{"compound": "CuTe3", "space_group": "#166", "method": "r2SCAN+rVV10", "ωp [eV]": 6.90, "root mean square (RMS) electron velocity on the Fermi surface [×10⁵ m/s]": 9.53, "interconnect figure of merit ρλ [×10⁻¹⁶ Ω m²]": 10.4, "ωp,min [eV]": 6.14, "ħω_p (max) [eV]": 8.21, "ρλ product along the best axis [×10⁻¹⁶ Ω m²]": 7.63}
{"compound": "SrPbSO6", "space_group": "#149", "method": "GGA-PBEsol", "mean atomic volume [Å³/atom]": 13.4}
{"compound": "ordered ZnTe0.25Se0.75", "space_group": "#215", "method": "r2SCAN+rVV10", "total magnetic moment per atom [μ_B/atom]": 0.00}
{"compound": "Sr2FeTaO6", "space_group": "#123", "system": "+3% isotropic strain within the (001) plane", "method": "v2-sregTM", "electronic DOS in a window of about ±0.2 eV centered on the Fermi energy [states/eV per atom]": 0.207, "spin polarisation near the Fermi level [%]": -43.27, "largest on-site spin moment [μ_B]": 3.796}
{"compound": "Sc4ZrAu5(30-1) slab", "space_group": "#12", "method": "r²SCAN", "work function Φ [eV]": 3.73}
{"compound": "w-AlN", "system": "pair made of a substitutional Ge impurity at the Al site and a substitutional C impurity at the N site", "method": "PBE0", "trap level Et − Ev (0/+) [eV]": 1.26, "trap level Et − Ev (2−/0) [eV]": 5.79}
{"compound": "Sc2RhGa3", "space_group": "#69", "method": "r²SCAN", "CIELAB lightness L*": 78, "redness (a*)": 1, "b* value": 4, "chroma (C*ab)": 4}
{"compound": "PbSe", "space_group": "#139", "system": "under 2 GPa pressure", "method": "HSE", "calculated minimum direct band gap [eV]": 1.450, "experiment": "PbSe (rocksalt, Fm-3m) at ambient pressure: smallest direct gap = 0.29 eV (300 K, direct)"}
{"compound": "Sr2GaSnS5", "space_group": "#36", "method": "r²SCAN", "elastic constant C11 [GPa]": 81.8, "elastic constant C12 [GPa]": 37.3, "elastic constant C13 [GPa]": 37.7, "elastic constant C22 [GPa]": 59.9, "elastic constant C23 [GPa]": 41.3, "elastic constant C33 [GPa]": 55.8}
{"compound": "C26H34Br4Ru2", "space_group": "#2", "method": "r2SCAN+rVV10", "average net Bader charge per Ru atom [e]": 0.86, "average net Bader charge per C atom [e]": -0.05, "average net Bader charge per H atom [e]": 0.05, "average net Bader charge per Br atom [e]": -0.51}
{"compound": "GdNbO4", "space_group": "#13", "method": "r²SCAN", "closest Nb–O contact distance [Å]": 1.86, "closest Gd–O contact distance [Å]": 2.34}
{"compound": "brownmillerite Sr2In2O5", "space_group": "Ima2", "system": "interstitial In", "method": "r2SCAN with HSE06 band edges", "unpaired-electron count n_unp at a net charge of +3": 0.00, "unpaired-electron count n_unp at a net charge of +2": 1, "unpaired-electron count n_unp at a net charge of +1": 0.00}
{"compound": "La2CuScSe5", "space_group": "Cmc21", "method": "r2SCAN shifted to the HSE06 gap", "refractive index in the long-wavelength limit": 3.01, "ε∞": 9.04, "optical constant n at 589 nm": 3.12, "optical birefringence (λ → ∞)": 0.044, "birefringence Δn at 589 nm": 0.266, "direct absorption onset at α = 1 μm⁻¹ [eV]": 1.30}
{"compound": "zircon-type HfSiO4", "system": "pair made of a substitutional N impurity at the O site and a substitutional N impurity at the O site", "method": "HSE", "remark": "the host may rearrange around N_O–N_O(+3); N_O(+5) may not be converged; the host may rearrange around N_O(+5)", "binding energy Eb (Fermi energy at the valence band edge, positive if bound) [eV]": -3.11}
{"compound": "L12 HoGa3", "method": "r²SCAN", "N(EF) [per eV per atom]": 0.42}
{"compound": "MgZnS2", "space_group": "Pmn21", "method": "r2SCAN shifted to the HSE06 gap", "refractive index in the long-wavelength limit": 2.12, "ε∞": 4.49, "optical constant n at 589 nm": 2.19, "optical birefringence (λ → ∞)": 0.020, "birefringence Δn at 589 nm": 0.024, "Abbe no.": 22}